Computed values

Q: What does PET-OMat-S (machine-learned potential) give for delta1-molybdenum mononitride?
A: The unit cell volume (Z = 1) is 20.34 Å³.

Task: estimate the DFT-r2SCAN result for Mg₁₁Zn₄ScS₁₆ (space group I4/mmm).
Answer: unit cell volume 1117 Å³ and number of atoms in the cell 64

Q: What does OFR2 give for Ca₂GeSe₃ (space group P3̄m1)?
A: The unit cell volume (Z = 1) is 145.7 Å³.

Task: estimate the PBEsol+D3(BJ) result for Li₄NI (space group P4/nmm).
Answer: unit cell volume (12 atoms) 222.2 Å³ and volume per atom 18.52 Å³

Q: What does rVV10 give for Ca₄PdCuZn₂ (space group P6̄m2)?
A: The unit cell volume is 224.2 Å³ and the number of formula units Z is 1.

Task: estimate the AM05 result for Hg₂SnGeP₄ (space group I4̄).
Answer: unit cell volume (16 atoms) 380.1 Å³

Q: What does MACE-MPA-0 (machine-learned potential) give for copper germanium telluride (space group Cm)?
A: The unit cell volume (Z = 4) is 671.0 Å³ and the volume per atom is 27.96 Å³.

Task: estimate the rVV10 result for BiSb₃S₄Te₂ (space group Cm).
Answer: unit cell volume (20 atoms) 567.0 Å³

Q: What does DFT-r2SCAN give for SrAu6 (space group I4/mmm)?
A: The unit cell volume (Z = 2) is 283.1 Å³.

Q: What does MACE-MPA-0 (machine-learned potential) give for ScPtNiGa (space group P6̄m2)?
A: The unit cell volume (8 atoms) is 129.2 Å³ and the volume per atom is 16.15 Å³.

Q: What does MACE-MPA-0 (machine-learned potential) give for InGaO3 (space group R-3)?
A: The unit cell volume (hexagonal axes) is 346.2 Å³ and the number of atoms in the cell is 30.

Task: estimate the SevenNet-0 (machine-learned potential) result for La₅NO₂Se₄ (space group C2/m).
Answer: unit cell volume (Z = 4) 1151 Å³ and volume per atom 23.99 Å³

Task: estimate the optB88-vdW result for Ca₆HfS₈ (space group Fm3̄m).
Answer: unit cell volume (Z = 4) 1437 Å³

Q: What does DFT-PBEsol give for cubic perovskite lead metastannate?
A: The unit cell volume (5 atoms) is 67.25 Å³ and the volume per atom is 13.45 Å³.

Q: What does DFT-PBEsol give for Li2PtSb (space group F-43m)?
A: The unit cell volume (Z = 4) is 247.3 Å³ and the volume per atom is 15.46 Å³.

Task: estimate the DFT-r2SCAN result for BaTi₂P₂O (space group P4/mmm).
Answer: unit cell volume 114.4 Å³ and number of atoms in the cell 6

Q: What does DFT-r2SCAN give for CaPtAl (space group P4/nmm)?
A: The unit cell volume is 125.9 Å³ and the number of atoms in the cell is 6.

Task: estimate the DFT-r2SCAN result for LaRh (space group Cmcm).
Answer: unit cell volume 189.7 Å³, number of formula units Z 4 and volume per atom 23.71 Å³

Task: estimate the HSE06+D3 result for HfWO5 (space group P-1).
Answer: unit cell volume (70 atoms) 837.9 Å³ and volume per atom 11.97 Å³

Q: What does DFT-r2SCAN give for Ca2BiGaO6 (space group P21/c)?
A: The unit cell volume (20 atoms) is 243.2 Å³.

Q: What does DFT-PBEsol give for Mg₂Cd₂SSe₃ (space group Cm)?
A: The unit cell volume is 420.0 Å³ and the number of atoms in the cell is 16.

Q: What does DFT-PBEsol give for zinc metastannate (space group R3m)?
A: The unit cell volume (hexagonal axes, Z = 3) is 177.7 Å³.

Q: What does DFT-r2SCAN give for SrAg2GaSn (space group Imm2)?
A: The unit cell volume is 235.2 Å³ and the number of formula units Z is 2.

Q: What does SevenNet-0 (machine-learned potential) give for GaAl₂AsSb₂ (space group P3m1)?
A: The unit cell volume is 166.5 Å³ and the number of atoms in the cell is 6.

Task: estimate the PET-MAD-S 1.6+D3(BJ) (machine-learned potential) result for brucite MgH2O2 (space group P-3m1).
Answer: unit cell volume 39.03 Å³ and number of atoms in the cell 5

Task: estimate the r²SCAN+rVV10 result for Gd(C₂O₄)Cl·3H₂O (space group P2₁/c).
Answer: unit cell volume 707.2 Å³ and number of formula units Z 4

Task: estimate the r²SCAN+rVV10 result for SmBi₃ (space group P6₃/mmc).
Answer: unit cell volume (Z = 2) 241.6 Å³

Task: estimate the MACE-MPA-0 (machine-learned potential) result for CuCd₅O₆ (space group P31m).
Answer: unit cell volume 193.1 Å³ and number of atoms in the cell 12

Task: estimate the DFT-PBEsol result for NbPd₈ (space group I4/mmm).
Answer: unit cell volume 265.7 Å³ and number of formula units Z 2

Q: What does DFT-HSE06 give for TaTiN (space group P4/nmm)?
A: The unit cell volume (Z = 2) is 75.39 Å³.

Task: estimate the PET-OMat-S (machine-learned potential) result for MnFePt₂ (space group I4̄m2).
Answer: unit cell volume 115.6 Å³ and number of atoms in the cell 8

Task: estimate the DFT-r2SCAN result for CaAgTe₂ (space group C2/m).
Answer: unit cell volume (Z = 4) 507.2 Å³